Crystal & Symmetry & Functional & Remark & Formation energy [eV/atom] & measured \\
\hline
YbRuS₃ & Pnma, no. 62 & SevenNet-0 (machine-learned potential) & doubtful: it relaxed to a cell whose proportions differ from the given one's by over 8% & -1.0 & - \\
VMo7PdAu3 & C2/m & DFT-r2SCAN & - & 0.0 & - \\
γ-MgAgSb & - & r²SCAN+rVV10 & - & -0.3 & - \\
Ta₂Ag₂C & R3̄m, no. 166 & DFT-HSE06 & - & -0.2 & - \\
ZnCdSe2 & Cm & DFT-r2SCAN & - & -0.8 & - \\
marcasite RuP₂ & - & r²SCAN+D3 & - & -0.7 & - \\
V3C2 & C2/m & DFT-r2SCAN & - & -0.6 & - \\
Sc₂AlBN₄ & P6̄m2, no. 187 & SevenNet-0 (machine-learned potential) & - & -0.8 & - \\
Pb₂CdSSe₂ & Imm2, no. 44 & r²SCAN+SOC & doubtful: it includes the strain energy of another functional's geometry & -0.6 & - \\
C₆H₈AgIN₂ & P1̄, no. 2 & r²SCAN+rVV10 & - & -0.1 & - \\
TlCuS & Pnma, no. 62 & r²SCAN+rVV10 & - & -0.3 & TlCuS (phase not stated): formation enthalpy = -82.1 kJ/mol (298 K, EMF) \\
NaBa₂Th₂Os₆Si₆ & I4/mmm, no. 139 & DFT-r2SCAN & - & -0.7 & - \\